rhombohedral Sn3Te4 (space group R-3m), scheme: MBD-FI, parts: layers / HSE06 without dispersion (on r2SCAN+rVV10's structures) / HSE06 exfoliation energy without dispersion correction 4.2 meV/Å²